Within r2SCAN, for the best-conducting or the mean polarisation, Sn₄Cu₄Nd₃ (space group No. 71) (remark: above a zero of ε1 at 0.79 eV that is too damped to count) is found to have a ħω_p of the lowest plasmon (most conductive polarisation or polarisation average) of 13.82 eV.
Within r2SCAN, for the best-conducting or the mean polarisation, UNiZn (space group P-62m) is found to have a ħω_p of the lowest plasmon (most conductive polarisation or polarisation average) of 14.46 eV.
Mn₂Ta (space group No. 227) was studied in r2SCAN, for the best-conducting or the mean polarisation (remark: above a zero of ε1 at 0.54 eV that is too damped to count), where its ħω_p of the lowest plasmon (most conductive polarisation or polarisation average) equals 21.15 eV.
NbHfN (space group No. 129) (wavelength: 555, thickness: 200) was studied in PBEsol, for the best-conducting or the mean polarisation (remark: above a zero of ε1 at 2.57 eV that is too damped to count), where its ħω_p of the lowest plasmon (most conductive polarisation or polarisation average) equals 12.49 eV.